Simulation summary

IrRuEr₂ (No. 123), partner: Cu(001), face: (0 0 1) by r²SCAN+rVV10 => adhesion energy per unit area on Cu(001) calculated with r2SCAN+rVV10 4.17 J m⁻²